First-principles data

| Crystal | Symmetry | Functional | Remark | Result |
|---|---|---|---|---|
| MoGaO3 | C2/c | LDA | not the ground state | total magnetic moment 1.65 μB/formula unit |
| C14 YOs2 | P63/mmc | r2SCAN | - | net magnetic moment 0.00 μB per formula unit |